{"formula": "NbFeP", "sg": "Pnma", "xc": "DFT-r2SCAN", "cell volume per atom [Å³/atom]": 12.6}
{"formula": "AgPdScY", "sg": "F-43m", "xc": "DFT-r2SCAN", "E_f [eV atom⁻¹]": -0.56}